{"compound": "tetragonal K2SnF6", "space_group": "P42/mnm", "method": "r²SCAN", "F 2p orbital occupancy per atom": 5.7, "occupied F 2p band center relative to the valence band maximum [eV]": -0.93}
{"compound": "tetragonal La2MgAs2", "space_group": "P4/mbm", "method": "r2SCAN+rVV10", "La 5d orbital occupancy per atom": 2.2, "La 4f orbital occupancy per atom": 0.2, "barycentre of the filled part of the La 4f band referenced to the Fermi energy [eV]": -1.92, "As 4s orbital occupancy per atom": 1.5, "barycentre of the filled part of the As 4s band referenced to the Fermi energy [eV]": -10.58, "As 4p orbital occupancy per atom": 3.9}